First-principles data

Formula; Symmetry; Theory; Distance to the next valence band [eV]
AlAsO3; R-3, #148; r2SCAN+rVV10; 1.11